Compound  Symmetry  Theory  Result
Mg5Y  P4/mmm  r2SCAN+D3(BJ)  volume of the unit cell 141.3 Å³; number of atoms in the cell 6
ordered YTe₀.₅S₀.₅  P6₃/mmc, hexagonal  DFT (PBEsol)  volume of the unit cell 191.1 Å³; number of atoms in the cell 8
Cd₃PbSeTe₄Zn  C222, orthorhombic  PET-OMat-S (machine-learned potential)  volume of the unit cell 1434 Å³; number of atoms in the cell 40
lithium niobium nitride LiNbN₂  Pnma, orthorhombic  r2SCAN+rVV10  volume of the unit cell 187.2 Å³; number of atoms in the cell 16
C₂Ge₂Hf₅Sn  R3m, rhombohedral  DFT (r2SCAN)  volume of the unit cell (hexagonal axes, Z = 3) 613.6 Å³
sodium aluminum fluoride NaAlF₄  C2/m, monoclinic  DFT (r2SCAN)  volume of the unit cell 495.7 Å³; number of atoms in the cell 36
Ge₂O₆Sn  Ima2, orthorhombic  HISS  volume of the unit cell 514.8 Å³; number of formula units Z 4
BBiSc₃  Pm3̄m, cubic  r2SCAN+rVV10  volume of the unit cell (5 atoms) 101.9 Å³
iron molybdenum oxide Fe₂MoO₄  I4₁/a, tetragonal  r2SCAN+U  volume of the unit cell 325.4 Å³; number of atoms in the cell 28; volume per atom 11.62 Å³
L-FOSb  Pnma, orthorhombic  DFT (r2SCAN)  volume of the unit cell (12 atoms) 214.6 Å³; volume per atom 17.88 Å³
Cr₂GeS₆Zr  Fdd2, orthorhombic  r2SCAN+rVV10  volume of the unit cell (80 atoms) 1578 Å³; volume per atom 19.73 Å³
Cd₂Mg₄STe₅  P3m1, trigonal  DFT (LDA)  volume of the unit cell 298.1 Å³; number of atoms in the cell 12